{"compound": "rhombohedral Co₇Ni₆", "space_group": "R3̄m", "system": "j: 0.2, double counting: fixed, bands: r2scan, kelvin: 600", "method": "r²SCAN+DMFT at 600 K with J = 0.2 eV and a fixed double counting", "resistivity change with the assumed scattering rate scaled by 0.1 [%]": 39, "electronic thermal conductivity κe in the paramagnetic state at 600 K from DMFT [W/(m K)]": 35.8}